{"compound": "ordered Ga₀.₃₇₅Al₀.₆₂₅As", "space_group": "No. 8", "method": "r2SCAN", "unit cell volume [Å³]": 730.6, "number of atoms in the cell": 32}
{"compound": "cubic boron monoarsenide", "space_group": "No. 216", "method": "rVV10", "unit cell volume (8 atoms) [Å³]": 113.1, "volume per atom [Å³]": 14.14}
{"compound": "Au₂ScMg", "space_group": "No. 123", "method": "LDA", "unit cell volume [Å³]": 70.53, "number of formula units Z": 1}
{"compound": "PbThI₆", "space_group": "No. 163", "method": "PBEsol", "unit cell volume [Å³]": 699.1, "number of formula units Z": 2}
{"compound": "ZnAu₂CaSr", "space_group": "No. 44", "method": "PET-OMat-S (machine-learned potential)", "unit cell volume [Å³]": 252.2, "number of formula units Z": 2}
{"compound": "Al₃NPAs", "space_group": "No. 8", "method": "MACE-MPA-0 (machine-learned potential)", "unit cell volume (Z = 4) [Å³]": 417.9, "volume per atom [Å³]": 17.41}
{"compound": "Fe₂CuLiTe₄", "space_group": "No. 121", "method": "r2SCAN", "unit cell volume (16 atoms) [Å³]": 440.6, "volume per atom [Å³]": 27.54}
{"compound": "yttrium digermanate (Y₂Ge₂O₇)", "space_group": "No. 12", "method": "LDA", "unit cell volume (22 atoms) [Å³]": 295.7}